First-principles data

r²SCAN+rVV10 predicts that La6PdTe2 (P-62m) has an electrons per atom (filled shells, La 5d) of 2.3, a band centre from the Fermi level (filled shells, La 5d) of -1.62 eV, an electrons per atom (filled shells, La 4f) of 0.1, a band centre from the Fermi level (filled shells, La 4f) of -1.47 eV, an electrons per atom (filled shells, Pd 4d) of 9.1 and a band centre from the Fermi level (filled shells, Pd 4d) of -3.54 eV.
r²SCAN+U gives Mn$_{4}$AgO$_{8}$ (C2/m, No. 12) an electrons per atom (filled shells, Ag 4d) of 9.8, a band centre from the Fermi level (filled shells, Ag 4d) of -2.46 eV, an electrons per atom (filled shells, Mn 3d) of 4.8, a band centre from the Fermi level (filled shells, Mn 3d) of -5.13 eV, an electrons per atom (filled shells, O 2p) of 4.9 and a band centre from the Fermi level (filled shells, O 2p) of -4.51 eV.